First-principles data

Task: estimate the r2SCAN result for cubic Mo3PdN (space group No. 221).
Answer: absorption of a small sphere in water (400 to 700 nm) 12 μm²/μm³ and absorption of a small sphere in water (700 to 1350 nm) 4.0 μm²/μm³